Computed values

We ran DFT-PBEsol on trigonal Sn2Ir2Cd (P-3m1) and found that its unit cell volume (5 atoms) is 95.65 Å³.
We ran MACE-MPA-0 (machine-learned potential) on trigonal Cd2OTe (P3m1) and found that its volume of the unit cell (4 atoms) is 101.3 Å³ and its volume per atom is 25.32 Å³.
We ran r2SCAN+rVV10 on triclinic Bi5As11O23 (P1) and found that its cell volume (39 atoms) is 606.1 Å³.
We ran PET-OMat-S (machine-learned potential) on Ge5SiC2 (Pm) and found that its conventional cell volume is 140.7 Å³ and its number of formula units Z is 1.